According to r²SCAN, In2Rh3Y (space group P-3m1, No. 164) has a theoretical bandgap energy of 0.0 eV.
According to HSE, Mn2NNaS (space group P4mm, No. 99) has a theoretical bandgap energy of 1.6 eV.
According to HSE06 with spin-orbit coupling, ε-tellurium(IV) iodide (at the r2SCAN+rVV10 geometry) has a theoretical bandgap energy of 1.9 eV.
At the HSE level, Br4LiMn (space group P2/m, No. 10) shows a theoretical bandgap energy of 0.3 eV.
According to HSE, Al2AsB4P3Sb2 (space group Cm, No. 8) has a theoretical bandgap energy of 1.1 eV.
At the rSCAN level, VTaO5 (space group C2/c) shows a theoretical bandgap energy of 2.7 eV.
According to HSEsol, AgLa3N3 (space group P4/mmm, No. 123) has a theoretical bandgap energy of 0.0 eV.
According to HSE, a (11-20)-oriented surface of AuLaSi (space group P-6m2, No. 187) (thickness t = 10.8 Å) has a theoretical bandgap energy of 0.0 eV.
At the HSE level, Cl5CuMgRb2 (space group Cmc21, No. 36) shows a theoretical bandgap energy of 3.9 eV.
According to PBEsol+DMFT, Ti6IrCo (space group I4/mmm) (+6.75% shear strain between [110] and [001]) has a theoretical bandgap energy of 0.0 eV.
According to HSE, a randomly substituted solid solution of Ti0.733Zr0.267S3 (space group P21/m, No. 11) has a theoretical bandgap energy of 1.3 eV.
At the HSEsol level, CoV15 (space group Cmmm, No. 65) shows a theoretical bandgap energy of 0.0 eV.
At the r²SCAN level, Ba2Ga3In (space group Cm, No. 8) shows a theoretical bandgap energy of 0.0 eV.
According to HSE, Cs2H6Mn (space group P63mc, No. 186) has a theoretical bandgap energy of 4.4 eV.
According to HSE06+D3(BJ), HfTaS2Se2 (space group P2/m) has a theoretical bandgap energy of 0.0 eV.
According to rVV10, a sheet of Pb4O2SBr2 (space group C2/m) (2 layers) has a theoretical bandgap energy of 1.7 eV.
According to AM05, AlMoSb (space group I4mm, No. 107) has a theoretical bandgap energy of 0.0 eV.
According to HSE, trirutile O6V2W has a theoretical bandgap energy of 2.2 eV.
At the GAM level, AlHf4In (space group Cmmm, No. 65) shows a theoretical bandgap energy of 0.0 eV.
At the HSE level, AlRuZr (space group P-62m, No. 189) shows a theoretical bandgap energy of 0.0 eV.
According to HSE, CuMnRb2S4 (space group Fddd, No. 70) has a theoretical bandgap energy of 0.6 eV.
According to r2SCAN+rVV10, Cl8CsK2Ru (space group P2/m, No. 10) has a theoretical bandgap energy of 0.0 eV.
At the r²SCAN level, C3Ga3Mo2Ta4 (space group C2/c, No. 15) shows a theoretical bandgap energy of 0.0 eV.
At the r²SCAN level, CSbSc3 (space group Pm-3m, No. 221) shows a theoretical bandgap energy of 0.0 eV.
According to HISS+SOC, Cu2S5Sr2Th (space group C2/m, No. 12) has a theoretical bandgap energy of 2.2 eV.
According to HSE, CsCuF6Mg (space group Imma, No. 74) has a theoretical bandgap energy of 3.6 eV.
According to HSE, O6SrTeZr (space group P312, No. 149) has a theoretical bandgap energy of 4.6 eV.
At the HSE level, GaLiNbRh (space group F-43m, No. 216) shows a theoretical bandgap energy of 1.0 eV.
According to r2SCAN+rVV10, S4Se2Sn2W (space group P-1, No. 2) (C2/m ordered phase) has a theoretical bandgap energy of 0.0 eV.
At the HSE level, AsCa2P (space group P-6m2, No. 187) shows a theoretical bandgap energy of 0.8 eV.
At the HSE level, Br4ClIn5 (space group R-3m, No. 166) shows a theoretical bandgap energy of 1.6 eV.
At the HSE level, BiCrO4Cl (space group C2/m) shows a theoretical bandgap energy of 3.2 eV.